First-principles data

MnNi15Al4 in P4/mmm by DFT-r2SCAN (remark: metallic, and in good metals electrons carry most of the heat) → bulk over shear modulus 1.97, longitudinal sound speed 6.50 km/s, transverse sound speed 3.57 km/s, mean sound speed 3.98 km/s, Debye temperature 533 K, minimum lattice thermal conductivity 1.5 W/(m K)
HfVW in Imma by DFT-r2SCAN → states at the Fermi level per eV per atom of its element (Hf 5d) 1.18, states at the Fermi level per eV per atom of its element (V 3d) 1.70, states at the Fermi level per eV per atom of its element (W 5d) 0.45